SnTl2TeO6 (P-31c) was studied in r²SCAN+rVV10, where its EFG tensor eigenvalue Vzz for O equals 10.0 ×10²¹ V/m², its asymmetry parameter η of the O EFG tensor equals 0.84, its modulus of the oxygen nuclear quadrupole coupling e²Qq/h equals 6.21 MHz and its maximum oxygen nuclear quadrupole resonance (NQR) frequency equals 1.68 MHz.
Within r2SCAN, BeRaSiO4 (Cm) is found to have an electron DOS effective mass of 0.44 m0, a conduction-band effective DOS at 300 K of 7.2e+18 cm⁻³, an energy separation to the next conduction band of 3.18 eV, a mh* of 2.0 m0, a hole density-of-states effective mass of 5.6 m0 and an effective density of states for holes at T = 300 K of 3.4e+20 cm⁻³.
benitoite (TiBaSi3O9) was studied in r²SCAN+D3, where its elastic constant C33 equals 226 GPa, its elastic constant C44 equals 59.3 GPa and its elastic constant C66 equals 64.0 GPa.
Within r²SCAN + SOC, electron transport in Sc7CoBr12 (R-3) (remark: The undoped crystal's own electrons and holes change the coefficient by 10 μV/K or more up to 10²⁰ per cm³ at 300 K, up to 10²¹ at 600 K and up to 10²¹ at 900 K, and the second set's often at heavier doping and lower temperature too. Those values, of which some even have their sign reversed, hang on the gap, and on giving electrons and holes the same relaxation time. r2SCAN usually makes a gap too narrow. HSE06 gives these bands a gap of 0.64 eV; The electrons are so heavy that they may hop rather than move in bands, which the calculation assumes) is found to have a thermoelectric power (TEP) at 900 K with doping of 1e+18 per cubic centimetre of 128 μV/K, a thermoelectric power (TEP) at 900 K with doping of 1e+19 per cubic centimetre of 128 μV/K, a thermoelectric power (TEP) at 900 K with doping of 1e+20 per cubic centimetre of 123 μV/K and a thermoelectric power (TEP) at 900 K with doping of 1e+21 per cubic centimetre of 52 μV/K.